Simulation summary

Compound  Symmetry  Case  Method  Calculated energy gap [eV]
GeC  #156  at 6 GPa  HISS  3.2
GaAsHBr  #156  -  r2SCAN+rVV10  1.5